[r²SCAN+rVV10] Cu2HgSSnTe3 [Cm], temp. 300 K: grain-interior phonon thermal conductivity parallel to a at 100 nm grain size = 1.3 W/mK, phonon thermal conductivity in the b direction inside one 100 nm grain = 1.2 W/mK, c-axis κ_ph within one 100 nm crystallite = 0.91 W/mK